Calculated properties

| formula | space group | method | result |
|---|---|---|---|
| Rb2BaHfO4 | P2/c | r2SCAN meta-GGA | density 6.25 g/cm³; cohesive energy 5.34 eV/atom |
| ErTi3Bi4 | Fmmm | DFT (PBE) | density 10.04 g/cm³; energy above competing phases -40 meV/atom; states at Fermi level 0.43 per eV per atom |